{"formula": "Y2Ru2Ge2C", "sg": "C2/m", "xc": "r2SCAN", "N(EF) [per eV per atom]": 0.50}